Calculated properties

formula & symmetry & case & theory & remark & work function [eV] \\
\hline
C15 LaAl$_2$ & - & (110) face, half a layer of Al termination above LaAl & r²SCAN & - & 3.65 \\
MnCoAl$_{12}$ & Amm2 & (100) face, CoAl$_2$ termination above Al & r²SCAN & - & 4.54 \\
L12 Fe$_3$Ga & - & (110) face & r²SCAN & - & 4.13 \\
Hf2PSe2 & R-3m & sheet, 1 layer & rVV10 & doubtful & 5.21 \\
VPt$_3$ & Pm$\bar{3}$m & (211) face & r²SCAN & - & 4.92 \\
Co$_2$AgSn$_4$ & R$\bar{3}$m & (10$\bar{1}$1) face, t$_{film}$ = 10.7 Å & LDA & - & 4.55 \\
MgZr$_2$Ag & P4mm & (100) face, ZrAg termination above MgZr & r²SCAN & - & 3.51 \\
MnZnGa & P6$_3$/mmc & (10$\bar{1}$2) face & r²SCAN & - & 4.39 \\
TiMo$_5$ & C2/m & (310) face & r²SCAN & - & 4.55 \\
LaSi$_{10}$ & P6$_3$/mmc & (11$\bar{2}$0) face, LaSi$_4$ termination above 2 Si & r²SCAN & - & 3.68 \\
YPdPt2 & P4/mmm & (100) surface, ending in half a plane of PdPt over YPt & r²SCAN & - & 4.49 \\
B33 ZrPd & - & (010) face, Zr termination above Pd & r²SCAN & - & 3.76 \\
Pd3B2 & R-3c & (11-26) surface & r²SCAN & - & 4.73 \\
Ta$_4$CoP & P4/mcc & (110) face, Ta termination above Ta & r²SCAN & - & 4.21 \\
Cu3Si & Pm-3m & (110) surface, ending in half a plane of CuSi over 2 Cu & r²SCAN & - & 4.79 \\
RaAcS$_2$ & I4$_1$/amd & (101) face & r²SCAN & - & 1.80 \\